First-principles data

## La6BiS4 (Cmcm)
r²SCAN+rVV10 results
number of electrons outside the atoms per formula unit: 0.02

## Sc4NiAl (#216)
DFT-r2SCAN results
number of electrons outside the atoms per formula unit: 0.31

## Sr6Se5 (C2/m)
r²SCAN+rVV10 results
number of electrons outside the atoms per formula unit: 0.88

## Sr5Ca5Sb6 (Amm2)
r²SCAN+rVV10 results
number of electrons outside the atoms per formula unit: 0.66

## Ba4NBr3 (Pmn21)
r²SCAN+rVV10 results
number of electrons outside the atoms per formula unit: 0.43

## Ca3Cu6Ga2 (Im-3m)
DFT-r2SCAN results
number of electrons outside the atoms per formula unit: 0.20

## BaMg9Zn3 (#12)
DFT-r2SCAN results
number of electrons outside the atoms per formula unit: 0.64

## Ca6Ni2In (#71)
DFT-r2SCAN results
number of electrons outside the atoms per formula unit: 0.62

## Ti4IrGa (#12)
DFT-r2SCAN results
number of electrons outside the atoms per formula unit: 0.13

## CaMg12 (#139)
DFT-r2SCAN results
number of electrons outside the atoms per formula unit: 7.85

## Cs (#139)
DFT-r2SCAN results
number of electrons outside the atoms per formula unit: 0.02